compound	symmetry	functional	result
ZrWIr6	P4/mmm	GGA-PBEsol	unit-cell volume 118.1 Å³; number of formula units Z 1
Cd3ZnCl8	R-3m, #166	r²SCAN+rVV10	conventional cell volume (hexagonal axes) 856.8 Å³; number of formula units Z 3
YZn4Ge2	P63/mmc	r²SCAN	unit cell volume 274.3 Å³; number of atoms in the cell 14; volume per atom 19.59 Å³
GaAl3AsP2Sb	Cm	GFN1-xTB (tight binding)	volume of the unit cell (16 atoms) 362.8 Å³
Ba2HfTaO6	Fm-3m, #225	rMS-RPBEl	cell volume (40 atoms) 572.2 Å³
ordered V3Sn0.5Ge0.5	Pm-3, #200	GGA-PBE	conventional cell volume (8 atoms) 115.3 Å³
BiAlTeO6	P312	r²SCAN	unit cell volume 112.0 Å³; number of formula units Z 1
MgZn3Se2STe	Pm, #6	r²SCAN	unit cell volume 193.5 Å³; number of formula units Z 1